yttrium sesquibromide [C2/m] | rev-vdW-DF2 | volume of the unit cell 586.4 Å³ | number of formula units Z 4
Nb3Cu [Pm-3n] | r2SCAN-L | volume of the unit cell (Z = 2) 133.9 Å³ | volume per atom 16.74 Å³
Li2RaSiS4 [I-42m] | r2SCAN+D4 | volume of the unit cell (Z = 2) 362.9 Å³
ZrNbTiN3 [P6322] | MACE-MPA-0 (machine-learned potential) | cell volume 133.9 Å³ | number of formula units Z 2